DFT results

* Ibam Ba2ZnBi2(110) on P42/mbc PdSe(110): r²SCAN+rVV10 work of separation 1.33 J/m², shortest nearest-neighbor distance across the interface 2.45 Å, interface dipole Δ -2.68 eV
* cubic NaF (100)/orthorhombic CaSc$_2$O$_4$ (001): r²SCAN+rVV10 work of separation 0.884 J/m², shortest nearest-neighbor distance across the interface 2.29 Å, interface dipole Δ -1.63 eV
* film of cubic LaMg2(111) on hexagonal BaNiO3(10-10): r²SCAN+rVV10 (remark: this method failed a lab check: work of separation) work of separation 3.00 J/m²
* Pcca BiGaO3(001) on C2/m AlNbO4(20-1): r²SCAN+rVV10 work of separation 0.817 J/m², shortest nearest-neighbor distance across the interface 1.95 Å, interface dipole Δ 0.150 eV
* KBr (001) with an Ir (111) overlayer: r²SCAN+rVV10 (remark: this method failed a lab check: a work of adhesion's change between two substrates) work of separation 0.520 J/m², work of adhesion (limited to the metal's work of cohesion) 0.515 J/m², θ$_c$ 145 degrees
* tetragonal TaRu (101)/orthorhombic K$_2$PtS$_2$ (011): r²SCAN+rVV10 (remark: this method failed a lab check: work of separation) work of separation 0.95 J/m²
* hexagonal Ti (10-11)/hexagonal CaTa$_4$O$_{11}$ (11-20): r²SCAN+rVV10 (remark: this method failed a lab check: work of separation) work of separation 3.06 J/m²
* P4/nmm LaOF(001) on P-4m2 HgCdTe2(001) [zincblende (100)]: r²SCAN+rVV10 work of separation 0.36 J/m², shortest nearest-neighbor distance across the interface 2.54 Å, interface dipole Δ 0.60 eV